DFT results

r²SCAN with spin–orbit coupling gives hole transport in monoclinic CsAuSe3 [C2/c] (remark: The undoped crystal's own electrons and holes change the coefficient by 10 μV/K or more up to 10¹⁸ per cm³ at 900 K, and the second set's often at heavier doping and lower temperature too. Those values hang on the gap, and on giving electrons and holes the same relaxation time. r2SCAN usually makes a gap too narrow. HSE06 gives these bands a gap of 1.71 eV) a Seebeck coefficient S at T = 300 K and doping concentration 1e+18 cm⁻³ of 514 uV/K, a Seebeck coefficient S at T = 300 K and doping concentration 1e+19 cm⁻³ of 318 uV/K, a Seebeck coefficient S at T = 300 K and doping concentration 1e+20 cm⁻³ of 145 uV/K and a Seebeck coefficient S at T = 300 K and doping concentration 1e+21 cm⁻³ of 63 uV/K.
DFT (PBEsol) predicts that Ti4Mo4C3N [I4mm] has a wavenumber of the lowest-lying optical phonon at the Brillouin zone centre (negative if imaginary) of 137.7 cm-1.